We ran r2SCAN meta-GGA on BaSrCaZn (P4mm, no. 99) and found that its logarithmic volume derivative of the magnetic moment is -0.35 and its bulk modulus of elasticity is 16.8 GPa.